{"formula": "Zr2Zn3In", "sg": "Fmmm", "xc": "r2SCAN", "energy above hull (E_hull) [meV/atom]": 27, "cohesive energy of the solid [eV per atom]": 3.39, "total density of states (TDOS) at EF [per eV per atom]": 0.45, "band-structure Sommerfeld coefficient γ_band [mJ/(mol K²)]": 6.42, "ρ [g/cm³]": 7.47}
{"formula": "D03 AlFe3", "measured": "density = 6.72 g/cm³", "xc": "r2SCAN", "energy above hull (E_hull) [meV/atom]": 41, "cohesive energy of the solid [eV per atom]": 4.54, "total density of states (TDOS) at EF [per eV per atom]": 1.13, "band-structure Sommerfeld coefficient γ_band [mJ/(mol K²)]": 10.64, "ρ [g/cm³]": 6.67}
{"formula": "triclinic Mg4In3Sn2 intermetallic", "sg": "P-1", "xc": "r2SCAN", "energy above hull (E_hull) [meV/atom]": 91, "cohesive energy of the solid [eV per atom]": 2.37, "total density of states (TDOS) at EF [per eV per atom]": 0.38, "band-structure Sommerfeld coefficient γ_band [mJ/(mol K²)]": 8.19, "ρ [g/cm³]": 5.32, "spin-orbit-corrected formation energy per atom [eV per atom]": -0.084}
{"formula": "orthorhombic NbPtAu intermetallic", "sg": "Cmcm", "xc": "r2SCAN", "energy above hull (E_hull) [meV/atom]": 15, "cohesive energy of the solid [eV per atom]": 5.65, "total density of states (TDOS) at EF [per eV per atom]": 0.60, "band-structure Sommerfeld coefficient γ_band [mJ/(mol K²)]": 4.23, "ρ [g/cm³]": 16.29, "spin-orbit-corrected formation energy per atom [eV per atom]": -0.479}